HSE06 hybrid DFT predicts that SnMgBi₂O₆ (space group P2₁/c) has a computed direct band gap of 4.17 eV and a computed Eg (with SOC) of 3.50 eV.